Computed values

HgMo2Te4 in P-3m1, #164; G0W0 with spin-orbit coupling; computed Eg: 1.2 eV